monoclinic indium monotelluride (InTe) [C2/m]
functional: PBEsol+D3(BJ)
unit cell volume (Z = 4): 269.6 Å³
volume per atom: 33.70 Å³

tetragonal Li2InAlS4 [I-4]
functional: DFT (LDA)
unit cell volume (16 atoms): 324.5 Å³

hexagonal Sc3Ru3BAs2 [P-62m]
functional: DFT-r2SCAN
unit cell volume (9 atoms): 133.8 Å³

trigonal HfGeSi2O8 [P3]
functional: DFT-PBE
unit cell volume: 230.6 Å³
number of formula units Z: 1

monoclinic Rb2NaInI4 [P2/m]
functional: DFT-r2SCAN
unit cell volume (Z = 1): 355.5 Å³
volume per atom: 44.44 Å³

hexagonal Cu6GeNbS8 [P6_3mc]
functional: DFT-r2SCAN
unit cell volume: 605.4 Å³
number of atoms in the cell: 32
volume per atom: 18.92 Å³

tetragonal Zr2AgCu [P4mm]
functional: EAM (force field)
unit cell volume (4 atoms): 74.57 Å³

tetragonal Zn4BiSe2Cl [I4/mmm]
functional: DFT-r2SCAN
unit cell volume: 327.3 Å³
number of formula units Z: 2

monoclinic Si6CSn5 [C2]
functional: DFT-r2SCAN
unit cell volume (Z = 2): 561.5 Å³

orthorhombic HfNb3Se5O3 [Pmm2]
functional: SevenNet-l3i5 (machine-learned potential)
unit cell volume (12 atoms): 245.1 Å³
volume per atom: 20.42 Å³

Ni9In2Sb [P4/mmm]
functional: DFT-r2SCAN
unit cell volume: 151.1 Å³
number of formula units Z: 1
volume per atom: 12.59 Å³

Au4Ag4Cd [I4/mmm]
functional: DFT-r2SCAN
unit cell volume: 317.5 Å³
number of atoms in the cell: 18
volume per atom: 17.64 Å³

cubic TiNbAl4 [F-43m]
functional: WC
unit cell volume: 376.3 Å³
number of atoms in the cell: 24

Sb2Te2S [R-3m]
functional: r2SCAN+D4
unit cell volume (hexagonal axes): 453.0 Å³
number of atoms in the cell: 15

tetragonal CaCuZnGe2 [I-4m2]
functional: HSE12
unit cell volume (10 atoms): 183.3 Å³
volume per atom: 18.33 Å³

monoclinic ZrReS4 [Cm]
functional: r2SCAN+D3(BJ)
unit cell volume: 234.0 Å³
number of formula units Z: 2